Simulation summary

cubic Ni$_{4}$LuY$_{3}$Sb$_{4}$ in P$\bar{4}$3m by PBEsol -> conventional cell volume (Z = 1) 244.2 Å³
AlB2-type TiB$_{2}$ by PBE+SOC -> conventional cell volume 25.71 Å³, number of formula units Z 1
SiGe5C2 in P-42m by GFN1-xTB (tight binding) -> conventional cell volume 144.8 Å³, number of formula units Z 1
Hf2Rh2Al in Immm by r2SCAN -> conventional cell volume (Z = 2) 174.4 Å³
NaLaTi2O6 in R32 by r²SCAN+rVV10 -> conventional cell volume (hexagonal axes) 342.9 Å³, number of atoms in the cell 30, volume per atom 11.43 Å³
cubic Sr2Si in Fm-3m by PBE -> conventional cell volume (12 atoms) 446.7 Å³
trigonal Mo$_{2}$Si$_{3}$C$_{5}$ in P3m1 by MACE-MPA-0 (machine-learned potential) -> conventional cell volume (Z = 1) 114.2 Å³, volume per atom 11.42 Å³
orthorhombic Ti$_{2}$N in Pmmn by PET-OMat-S (machine-learned potential) -> conventional cell volume 75.53 Å³, number of atoms in the cell 6